Crystal, Space group, Method, Result
trigonal BrGeSi, "P-3m1, No. 164", rev-vdW-DF2, conventional cell volume 313.6 Å³; number of formula units Z 4
rhombohedral AsPu2S, "R-3m, No. 166", DFT (r2SCAN), "conventional cell volume (hexagonal axes, Z = 3) 290.4 Å³; volume per atom 24.20 Å³"
δ-NW, "P-6m2, No. 187", DFT-PBE, conventional cell volume (Z = 1) 20.75 Å³
Cu5In3, P-6m2, DFT-PBE, conventional cell volume 133.2 Å³; number of formula units Z 1
CaGeO3 perovskite, "Pnma, No. 62", DFT-PBEsol, conventional cell volume 208.0 Å³; number of formula units Z 4
rhombohedral CGeSi8, "R3m, No. 160", hybrid DFT (HSE06), "conventional cell volume (hexagonal axes, 30 atoms) 550.6 Å³"
orthorhombic Cu2Se3Si, "Imm2, No. 44", hybrid DFT (HSE06), conventional cell volume (Z = 2) 252.5 Å³
rhombohedral Ag3Al3Cu, "R3, No. 146", PET-MAD-S 1.6 (machine-learned potential), conventional cell volume (hexagonal axes) 328.7 Å³; number of formula units Z 3
tetragonal ClFeKLaO3, "P4/nmm, No. 129", r2SCAN+U, conventional cell volume (Z = 2) 238.1 Å³
cubic CrMn2Ru, "Fm-3m, No. 225", DFT (r2SCAN), conventional cell volume 229.6 Å³; number of atoms in the cell 16
orthorhombic CrNa3O4Rb2, "Ibam, No. 72", PBE+U, conventional cell volume (40 atoms) 765.2 Å³; volume per atom 19.13 Å³
CoPtNi2Al2, P4mm, DFT-PBEsol, conventional cell volume 71.95 Å³; number of atoms in the cell 6
tetragonal F8Fe2Hf, "I-42m, No. 121", DFT (r2SCAN), conventional cell volume 258.0 Å³; number of atoms in the cell 22; volume per atom 11.73 Å³
rhombohedral Sb, "R-3m, No. 166", vdW-DF, conventional cell volume (hexagonal axes) 97.06 Å³; number of atoms in the cell 3
monoclinic Cd3HgTe6Zn2, "Cm, No. 8", DFT (r2SCAN), conventional cell volume 789.7 Å³; number of atoms in the cell 24
tetragonal Cu3RuY4, "P4/mmm, No. 123", DFT (r2SCAN), conventional cell volume 163.8 Å³; number of formula units Z 1